crystal; symmetry; functional; result
CuGa2AsS2; #119; PET-MAD-S 1.6 (machine-learned potential); "volume of the unit cell 241.2 Å³; number of atoms in the cell 12"
Au3In4Sb2; #71; DFT-r2SCAN; volume of the unit cell (Z = 2) 444.4 Å³
Ga2AlAsSe3; #8; DFT-r2SCAN; "volume of the unit cell 344.0 Å³; number of atoms in the cell 14; volume per atom 24.57 Å³"
Ag2SiTeO6; #146; DFT-r2SCAN; "volume of the unit cell (hexagonal axes) 368.6 Å³; number of atoms in the cell 30"
Ta3Pd2; #166; r2SCAN+rVV10; "volume of the unit cell (hexagonal axes, 15 atoms) 248.8 Å³; volume per atom 16.59 Å³"
ruthenium disulphide; #136; DFT-PBE; "volume of the unit cell 105.0 Å³; number of formula units Z 2"
SrTaNO2; #46; DFT-HSE06; volume of the unit cell (Z = 4) 261.1 Å³
strontium iodide; #166; r2SCAN+D4; "volume of the unit cell (hexagonal axes) 837.8 Å³; number of atoms in the cell 18; volume per atom 46.54 Å³"
ZrFeRhTl; #216; vdW-DF3-opt1; "volume of the unit cell (16 atoms) 259.2 Å³; volume per atom 16.20 Å³"
Mg3NiIn3Ge2; #189; r2SCAN+rVV10; "volume of the unit cell 175.5 Å³; number of formula units Z 1; volume per atom 19.49 Å³"
LiTl2CrCl6; P-3m1; r2SCAN+U+rVV10; volume of the unit cell (Z = 1) 237.5 Å³
LiYSSe; #160; TPSS; "volume of the unit cell (hexagonal axes) 257.0 Å³; number of formula units Z 3; volume per atom 21.42 Å³"
SrPbSn2Se6; P4/mmm; DFT-PBEsol; volume of the unit cell (10 atoms) 285.8 Å³
W3Si4; #139; DFT-PBEsol; volume of the unit cell (Z = 2) 191.4 Å³
ZnNbF6; #71; DFT-r2SCAN; "volume of the unit cell 254.5 Å³; number of formula units Z 2"
Sr3CaHg2Sn2; #115; PET-MAD-S 1.6 (machine-learned potential); "volume of the unit cell (8 atoms) 247.7 Å³; volume per atom 30.96 Å³"